DFT results

crystal	symmetry	system	method	formation energy per atom [eV/atom]
Cr2AcYO8	#22	-	r²SCAN+U	-2.75
Mo0.5Ta0.5B	Cmcm	random alloy	r²SCAN	-0.70
CsNiPtGe2	C2	-	r²SCAN	-0.31
C12H12BN8O4PbRe	P-1	-	r²SCAN+rVV10	-0.33